DFT results

Compound	Space group	System	Functional	Adsorption energy of O by r2SCAN [eV]
Co2Zn(001) surface	Cmcm, #63	slab: large	DFT-r2SCAN	-0.09